Bi1 La2 Te1 (Pmmm) was studied in PBEsol, where its unit cell volume (Z = 1) equals 135.8 Å³.

Within SevenNet-0 (machine-learned potential), YAgAl4Ge2 (R-3m) is found to have a unit cell volume (hexagonal axes, Z = 3) of 486.3 Å³.

Au1 Pd3 Y2 (P4mm) was studied in PET-OMat-S (machine-learned potential), where its unit cell volume (Z = 1) equals 119.3 Å³.

Bi2 Ni1 O6 (P4₂/mnm) was studied in HSE06, where its unit cell volume (18 atoms) equals 223.9 Å³.

Al2 As1 Ge2 P1 Sr4 (Pm) was studied in MACE-MPA-0 (machine-learned potential), where its unit cell volume (10 atoms) equals 294.8 Å³.

C2 Ta1 Zr1 (Pmmm) was studied in PBE, where its unit cell volume (Z = 1) equals 51.12 Å³ and its volume per atom equals 12.78 Å³.

Within r2SCAN, barium tungstate-II is found to have a unit cell volume (48 atoms) of 712.8 Å³.

Within PET-OMAD-S (machine-learned potential), B1 In3 N4 (P6̄m2) is found to have a unit cell volume (Z = 1) of 107.7 Å³.

Within r2SCAN, Fe7 Pd6 (Pbam) is found to have a unit cell volume (26 atoms) of 351.5 Å³.

Within r2SCAN+D4, Hf5Sn3 (P63/mcm) is found to have a unit cell volume of 347.4 Å³, a number of formula units Z of 2 and a volume per atom of 21.71 Å³.

B2 HfCo (Pm-3m) was studied in r2SCAN, where its unit cell volume equals 31.82 Å³ and its number of atoms in the cell equals 2.

P₂S₃ (diphosphorus trisulfide) (P2₁/c) was studied in PET-MAD-S 1.6+D3(BJ) (machine-learned potential), where its unit cell volume equals 451.4 Å³ and its number of atoms in the cell equals 20.

Within BEEF-vdW, Hg3 S4 Te2 Zn3 (P3m1) is found to have a unit cell volume of 324.6 Å³, a number of atoms in the cell of 12 and a volume per atom of 27.05 Å³.

Mg12Cd2Zn4Ni3O21 (Cm) was studied in r2SCAN+U, where its unit cell volume equals 816.5 Å³ and its number of formula units Z equals 2.

Ba2Pd5Zn12 (R-3m) was studied in r2SCAN, where its unit cell volume (hexagonal axes) equals 1016 Å³ and its number of formula units Z equals 3.

Cr3 Cu2 S8 Ta1 (Pmma) was studied in r2SCAN, where its unit cell volume (28 atoms) equals 490.0 Å³.

Rh5 Ta1 (Cmmm) was studied in r2SCAN, where its unit cell volume (12 atoms) equals 171.0 Å³.

Ba1 Ga3 Pt2 (Cmcm) was studied in r2SCAN, where its unit cell volume equals 479.5 Å³ and its number of formula units Z equals 4.

As2 Ni1 Th1 (P4/nmm) was studied in r2SCAN, where its unit cell volume equals 156.2 Å³ and its number of formula units Z equals 2.

Within r2SCAN, Cu2 Hg1 S1 Se1 Si1 Te2 (Cm) is found to have a unit cell volume (16 atoms) of 391.9 Å³.

Within HSE06, Co3 F12 Pb2 V1 (R3) is found to have a unit cell volume (hexagonal axes) of 1601 Å³ and a number of atoms in the cell of 108.

Bi1 F2 S2 Sb1 (Pmn2₁) was studied in optB88-vdW, where its unit cell volume (Z = 2) equals 226.3 Å³.

Li1 Mn1 O4 Ti1 (C2/c) was studied in r2SCAN+U, where its unit cell volume equals 296.5 Å³, its number of formula units Z equals 4 and its volume per atom equals 10.59 Å³.

Within r2SCAN, NaYP₂O₇ (sodium yttrium pyrophosphate) (P2₁) is found to have a unit cell volume of 306.0 Å³ and a number of atoms in the cell of 22.